Simulation summary

SmCrS₃ (Pnma)
functional: r²SCAN
Néel temperature TN with the 4f magnetic moments neglected: 139 K
magnetic ordering temperature in the mean-field approximation with 4f moments omitted: 261 K
spin wave (SW) bandwidth WSW: 61 meV
slowest magnon speed: 7.3 km/s